Calculated properties

r2SCAN+rVV10 shifted to the HSE06 gap predicts that In₃ICl₂ (I4/mmm, No. 139) has a refractive index at 589 nm (across c) of 2.98 and a refractive index at 589 nm (along c) of 2.78.
r2SCAN shifted to the HSE06 gap gives Zn₂MoO₄(SeO₃) (P2₁, No. 4) a refractive index at 589 nm (along b) of 1.97, a refractive index at 589 nm (at 30° from c) of 1.97 and a refractive index at 589 nm (at 22° from a) of 1.99.
r2SCAN+U shifted to the HSE06 gap predicts that FeO (C2/m, No. 12) has a refractive index at 589 nm (at 9° from c) of 2.19, a refractive index at 589 nm (along b) of 2.20 and a refractive index at 589 nm (nearly perpendicular to the bc plane) of 2.27. When FeO (Fm-3m) is measured, the refractive index is 2.32 (at 589 nm, approximate value).
r2SCAN shifted to the HSE06 gap predicts that FrPbF5 (Imma) has a refractive index at 589 nm (along a) of 1.50, a refractive index at 589 nm (along b) of 1.55 and a refractive index at 589 nm (along c) of 1.55.
r2SCAN shifted to the HSE06 gap predicts that Ru₂Sb₃P (Pm, No. 6) has a refractive index at 589 nm (along b) of 4.47, a refractive index at 589 nm (at 25° from c) of 4.80 and a refractive index at 589 nm (at 23° from a) of 5.06.
r2SCAN+U+rVV10 shifted to the HSE06 gap predicts that CsCoSbCl₆ (P312, No. 149) has a refractive index at 589 nm (across c) of 1.90 and a refractive index at 589 nm (along c) of 1.85.
r2SCAN+rVV10 shifted to the HSE06 gap gives C₁₄H₈Mn₂N₂O₁₀ (P2₁/c, No. 14) a refractive index at 589 nm (at 14° from a) of 1.71, a refractive index at 589 nm (along b) of 1.74 and a refractive index at 589 nm (at 47° from c) of 2.00.
r2SCAN+U shifted to the HSE06 gap gives NiHfTeO₆ (P3̄1c, No. 163) a refractive index at 589 nm (across c) of 2.07 and a refractive index at 589 nm (along c) of 1.95.
r2SCAN+U+rVV10 shifted to the HSE06 gap predicts that KMoOCl₄ (P2₁/c, No. 14) has a refractive index at 589 nm (at 19° from a) of 1.97, a refractive index at 589 nm (along b) of 2.01 and a refractive index at 589 nm (at 22° from c) of 2.05.
r2SCAN+rVV10 shifted to the HSE06 gap predicts that C16H17ClO4 (P-1) has a refractive index at 589 nm (at 27° from a) of 1.57, a refractive index at 589 nm (at 45° from c) of 1.79 and a refractive index at 589 nm (nearly perpendicular to the ac plane) of 1.90.
r2SCAN+rVV10 shifted to the HSE06 gap predicts that BaGeS₃ (P2₁/c, No. 14) has a refractive index at 589 nm (at 27° from c) of 2.32, a refractive index at 589 nm (at 43° from a) of 2.42 and a refractive index at 589 nm (along b) of 2.46.
r2SCAN+U shifted to the HSE06 gap predicts that CaCdMnF₆ (P4₂nm, No. 102) has a refractive index at 589 nm (across c) of 1.48 and a refractive index at 589 nm (along c) of 1.51.
r2SCAN shifted to the HSE06 gap gives NdScNpO₆ (P3̄1c, No. 163) a refractive index at 589 nm (across c) of 2.13 and a refractive index at 589 nm (along c) of 1.98.
r2SCAN+U+rVV10 shifted to the HSE06 gap predicts that NiBrCl₂ (P1̄, No. 2) has a refractive index at 589 nm (nearly perpendicular to the ab plane) of 1.82, a refractive index at 589 nm (nearly perpendicular to the bc plane) of 1.94 and a refractive index at 589 nm (at 6° from b) of 2.16.
r2SCAN shifted to the HSE06 gap predicts that LiGaSe2 (Pna21) has a refractive index at 589 nm (along a) of 2.45, a refractive index at 589 nm (along b) of 2.42 and a refractive index at 589 nm (along c) of 2.45.
r2SCAN shifted to the HSE06 gap predicts that HfGe₂O₆ (C2/c, No. 15) has a refractive index at 589 nm (along c) of 1.74, a refractive index at 589 nm (along b) of 1.76 and a refractive index at 589 nm (perpendicular to the bc plane) of 1.80.
r2SCAN+rVV10 shifted to the HSE06 gap gives C₂₀H₁₇N₃O₃ (P1, No. 1) a refractive index at 589 nm (at 49° from a) of 1.68, a refractive index at 589 nm (at 30° from c) of 1.90 and a refractive index at 589 nm (at 41° from a) of 1.96.
r2SCAN shifted to the HSE06 gap predicts that melilite-type Y₂Be₂GeO₇ has a refractive index at 589 nm (across c) of 1.86 and a refractive index at 589 nm (along c) of 1.83.
r2SCAN shifted to the HSE06 gap gives WMoO₆ (Amm2, No. 38) a refractive index at 589 nm (along a) of 2.49, a refractive index at 589 nm (along b) of 2.41 and a refractive index at 589 nm (along c) of 2.23.
r2SCAN shifted to the HSE06 gap with spin–orbit coupling predicts that LiSbAt₄ (C2/m, No. 12) has a refractive index at 589 nm (along b) of 3.13, a refractive index at 589 nm (at 14° from a) of 3.72 and a refractive index at 589 nm (at 14° from c) of 4.09.
r2SCAN shifted to the HSE06 gap gives K₄BiNp₃O₁₂ (C2/m, No. 12) a refractive index at 589 nm (at 3° from c) of 2.21, a refractive index at 589 nm (along b) of 2.27 and a refractive index at 589 nm (nearly perpendicular to the bc plane) of 2.28.
r2SCAN+rVV10 shifted to the HSE06 gap predicts that PrYNBr₃ (C2/m, No. 12) has a refractive index at 589 nm (at 20° from a) of 2.09, a refractive index at 589 nm (along b) of 2.15 and a refractive index at 589 nm (at 50° from c) of 2.17.
r2SCAN+rVV10 shifted to the HSE06 gap predicts that C₈H₁₁Cl₂N₃O₄ (P1̄, No. 2) has a refractive index at 589 nm (at 37° from c) of 1.55, a refractive index at 589 nm (at 53° from c) of 1.75 and a refractive index at 589 nm (at 33° from a) of 1.80.
r2SCAN shifted to the HSE06 gap gives Rb₄PaF₁₀ (C2/m, No. 12) a refractive index at 589 nm (at 22° from c) of 1.45, a refractive index at 589 nm (at 21° from a) of 1.45 and a refractive index at 589 nm (along b) of 1.55.
r2SCAN shifted to the HSE06 gap gives ε-Bi2O3 (Pccn) a refractive index at 589 nm (along a) of 2.26, a refractive index at 589 nm (along b) of 2.40 and a refractive index at 589 nm (along c) of 2.36. In experiments on Bi2O3 (α (bismite), P21/c), the refractive index is 2.42 (at 589 nm).
r2SCAN shifted to the HSE06 gap gives KMoO₃(IO₃) (P2₁/c, No. 14) a refractive index at 589 nm (perpendicular to the ab plane) of 2.03, a refractive index at 589 nm (along a) of 2.08 and a refractive index at 589 nm (along b) of 2.11.
r2SCAN shifted to the HSE06 gap predicts that Ba2SrUO6 (R-3) has a refractive index at 589 nm (across c) of 1.97 and a refractive index at 589 nm (along c) of 1.95.
r2SCAN shifted to the HSE06 gap gives PbAlO(BO₃) (Pbcn, No. 60) a refractive index at 589 nm (along a) of 1.95, a refractive index at 589 nm (along b) of 2.05 and a refractive index at 589 nm (along c) of 2.03.
r2SCAN shifted to the HSE06 gap gives K5PuO6 (C2/m) a refractive index at 589 nm (at 16° from a) of 1.92, a refractive index at 589 nm (along b) of 1.93 and a refractive index at 589 nm (at 37° from c) of 1.95.
r2SCAN+U shifted to the HSE06 gap predicts that AlVAsO₆ (P4₂nm, No. 102) has a refractive index at 589 nm (across c) of 2.17 and a refractive index at 589 nm (along c) of 2.31.
r2SCAN shifted to the HSE06 gap predicts that Na₂PbF₆ (P4₂/mnm, No. 136) has a refractive index at 589 nm (across c) of 1.46 and a refractive index at 589 nm (along c) of 1.48.
r2SCAN+rVV10 shifted to the HSE06 gap gives PbTcO₄Cl (C2/m, No. 12) a refractive index at 589 nm (along b) of 2.11, a refractive index at 589 nm (at 41° from c) of 2.25 and a refractive index at 589 nm (at 26° from a) of 2.28.